With r2SCAN + spin-orbit coupling, we obtain for Ba$_{2}$NF [No. 166] (remark: The undoped crystal's own electrons and holes change the coefficient by 10 μV/K or more up to 10¹⁹ per cm³ at 900 K, and the second set's often at heavier doping and lower temperature too. Those values, of which some even have their sign reversed, hang on the gap, and on giving electrons and holes the same relaxation time. r2SCAN usually makes a gap too narrow. HSE06 gives these bands a gap of 1.89 eV) an intrinsic Seebeck coefficient at 900 K with DOS scattering of -681 μV K⁻¹.

Calculations on Ag$_{3}$Sc(AsO$_{4}$)$_{2}$ [No. 12] with r2SCAN + spin-orbit coupling (remark: The undoped crystal's own electrons and holes change the coefficient by 10 μV/K or more up to 10¹⁸ per cm³ at 900 K, and the second set's often at heavier doping and lower temperature too. Those values hang on the gap, and on giving electrons and holes the same relaxation time. r2SCAN usually makes a gap too narrow. HSE06 gives these bands a gap of 2.61 eV; The holes are so heavy that they may hop rather than move in bands, which the calculation assumes) yield an intrinsic Seebeck coefficient at 900 K with DOS scattering of -743 μV K⁻¹.

Calculations on Li$_{2}$NbO$_{3}$ [No. 12] with HSE06 + spin-orbit coupling yield an intrinsic Seebeck coefficient at 900 K with DOS scattering of -54 μV K⁻¹.

With HSE06 + spin-orbit coupling, we obtain for AsTeSe [No. 12] an intrinsic Seebeck coefficient at 300 K with DOS scattering of 377 μV K⁻¹, an intrinsic Seebeck coefficient at 600 K with DOS scattering of 243 μV K⁻¹ and an intrinsic Seebeck coefficient at 900 K with DOS scattering of 172 μV K⁻¹.

Calculations on CuAlGeTe$_{4}$ [No. 82] with r2SCAN + spin-orbit coupling (remark: The undoped crystal's own electrons and holes change the coefficient by 10 μV/K or more up to 10¹⁸ per cm³ at 300 K, up to 10¹⁹ at 600 K and up to 10²⁰ at 900 K, and the second set's often at heavier doping and lower temperature too. Those values hang on the gap, and on giving electrons and holes the same relaxation time. r2SCAN usually makes a gap too narrow. HSE06 gives these bands a gap of 0.56 eV) yield an intrinsic Seebeck coefficient at 300 K with DOS scattering of 102 μV K⁻¹, an intrinsic Seebeck coefficient at 600 K with DOS scattering of -31 μV K⁻¹ and an intrinsic Seebeck coefficient at 900 K with DOS scattering of -52 μV K⁻¹.

Calculations on Ba$_{2}$ZnSbN [No. 11] with r2SCAN + spin-orbit coupling (remark: The undoped crystal's own electrons and holes change the coefficient by 10 μV/K or more up to 10¹⁸ per cm³ at 600 K and up to 10¹⁹ at 900 K, and the second set's often at heavier doping and lower temperature too. Those values hang on the gap, and on giving electrons and holes the same relaxation time. r2SCAN usually makes a gap too narrow. HSE06 gives these bands a gap of 0.96 eV) yield an intrinsic Seebeck coefficient at 300 K with DOS scattering of 941 μV K⁻¹, an intrinsic Seebeck coefficient at 600 K with DOS scattering of 493 μV K⁻¹ and an intrinsic Seebeck coefficient at 900 K with DOS scattering of 352 μV K⁻¹.

With HSE06 + spin-orbit coupling, we obtain for Cu$_{2}$CrS$_{4}$ [No. 121] an intrinsic Seebeck coefficient at 600 K with DOS scattering of 696 μV K⁻¹ and an intrinsic Seebeck coefficient at 900 K with DOS scattering of 577 μV K⁻¹.

Calculations on BiInSe$_{3}$ [No. 160] with HSE06 + spin-orbit coupling yield an intrinsic Seebeck coefficient at 300 K with DOS scattering of -542 μV K⁻¹, an intrinsic Seebeck coefficient at 600 K with DOS scattering of -319 μV K⁻¹ and an intrinsic Seebeck coefficient at 900 K with DOS scattering of -232 μV K⁻¹.

Calculations on ScPSe4 [P-1] with HSE06 + spin-orbit coupling yield an intrinsic Seebeck coefficient at 900 K with DOS scattering of -640 μV K⁻¹.

Calculations on Sr2C3 [Fdd2] with HSE06 + spin-orbit coupling yield an intrinsic Seebeck coefficient at 900 K with DOS scattering of 116 μV K⁻¹.

With r2SCAN + spin-orbit coupling, we obtain for antiperovskite Sm$_{3}$TlC (remark: The undoped crystal's own electrons and holes change the coefficient by 10 μV/K or more up to 10²⁰ per cm³ at 300 K, up to 10²¹ at 600 K and up to 10²¹ at 900 K, and the second set's often at heavier doping and lower temperature too. Those values hang on the overlap, and on giving electrons and holes the same relaxation time. r2SCAN can close a real gap. In the DFT code and without spin-orbit coupling, HSE06 gives these bands no gap) an intrinsic Seebeck coefficient at 300 K with DOS scattering of 2 μV K⁻¹, an intrinsic Seebeck coefficient at 600 K with DOS scattering of -12 μV K⁻¹ and an intrinsic Seebeck coefficient at 900 K with DOS scattering of -32 μV K⁻¹.

With r2SCAN + spin-orbit coupling, we obtain for Ga$_{2}$Te$_{5}$ [No. 87] (remark: The undoped crystal's own electrons and holes change the coefficient by 10 μV/K or more up to 10¹⁸ per cm³ at 900 K, and the second set's often at heavier doping and lower temperature too. Those values hang on the gap, and on giving electrons and holes the same relaxation time. r2SCAN usually makes a gap too narrow. HSE06 gives these bands a gap of 1.44 eV) an intrinsic Seebeck coefficient at 600 K with DOS scattering of -853 μV K⁻¹ and an intrinsic Seebeck coefficient at 900 K with DOS scattering of -532 μV K⁻¹.

With r2SCAN + spin-orbit coupling, we obtain for Mg3HgO4 [Cmmm] (remark: The undoped crystal's own electrons and holes change the coefficient by 10 μV/K or more up to 10¹⁸ per cm³ at 900 K, and the second set's often at heavier doping and lower temperature too. Those values hang on the gap, and on giving electrons and holes the same relaxation time. r2SCAN usually makes a gap too narrow. HSE06 gives these bands a gap of 2.09 eV) an intrinsic Seebeck coefficient at 900 K with DOS scattering of -658 μV K⁻¹.

With r2SCAN + spin-orbit coupling, we obtain for ZnSnSbP [No. 9] (remark: The undoped crystal's own electrons and holes change the coefficient by 10 μV/K or more up to 10¹⁸ per cm³ at 600 K and up to 10¹⁹ at 900 K, and the second set's often at heavier doping and lower temperature too. Those values hang on the gap, and on giving electrons and holes the same relaxation time. r2SCAN usually makes a gap too narrow. HSE06 gives these bands a gap of 0.91 eV) an intrinsic Seebeck coefficient at 300 K with DOS scattering of -736 μV K⁻¹, an intrinsic Seebeck coefficient at 600 K with DOS scattering of -313 μV K⁻¹ and an intrinsic Seebeck coefficient at 900 K with DOS scattering of -171 μV K⁻¹.

Calculations on K$_{2}$SiAs$_{2}$ [No. 72] with r2SCAN + spin-orbit coupling yield an intrinsic Seebeck coefficient at 900 K with DOS scattering of -162 μV K⁻¹.

With HSE06 + spin-orbit coupling, we obtain for Cu$_{2}$BeGeS$_{4}$ [No. 121] an intrinsic Seebeck coefficient at 900 K with DOS scattering of -531 μV K⁻¹.